[MACE-MPA-0 (machine-learned potential)] Ta2Re4Mo (space group C2/m): unit cell volume = 222.5 Å³, number of atoms in the cell = 14, volume per atom = 15.89 Å³
[r²SCAN] cubic In2RhPd (space group Fm-3m, #225): unit cell volume = 271.2 Å³, number of formula units Z = 4
[rev-vdW-DF2] orthorhombic Hf2SeBr5 (space group Amm2, #38): unit cell volume (16 atoms) = 485.3 Å³, volume per atom = 30.33 Å³
[r²SCAN] ScTi4S5 (space group C2): unit cell volume = 309.4 Å³, number of formula units Z = 2, volume per atom = 15.47 Å³